{"compound": "CaGe6N8", "space_group": "Imm2", "method": "r2SCAN meta-GGA", "formation enthalpy [eV per atom]": -0.28}
{"compound": "monoclinic Eu₃Zr(PO₄)₄", "space_group": "Cm, monoclinic", "method": "r2SCAN meta-GGA", "formation enthalpy [eV per atom]": -3.04}
{"compound": "cubic ordered Ba₀.₈₇₅Ca₀.₁₂₅O", "space_group": "Fm3̄m, cubic", "method": "r2SCAN meta-GGA", "formation enthalpy [eV per atom]": -2.76}
{"compound": "tetragonal OsAl₂", "space_group": "I4/mmm, tetragonal", "method": "AM05", "formation enthalpy [eV per atom]": -0.52}
{"compound": "tetragonal Ba₂Ag₄GaSn₃", "space_group": "P4̄m2, tetragonal", "method": "r2SCAN meta-GGA", "formation enthalpy [eV per atom]": -0.38}
{"compound": "trigonal LaAuSb", "space_group": "P3m1, trigonal", "method": "r2SCAN+rVV10", "formation enthalpy [eV per atom]": -1.05}
{"compound": "A15 Mo₃Si", "method": "r2SCAN0", "formation enthalpy [eV per atom]": -0.35, "experimental value": "formation enthalpy = -116.5 kJ/mol (cubic)"}
{"compound": "rhombohedral Nb₃C₂", "space_group": "R3̄c, rhombohedral", "method": "r2SCAN meta-GGA", "formation enthalpy [eV per atom]": -0.61}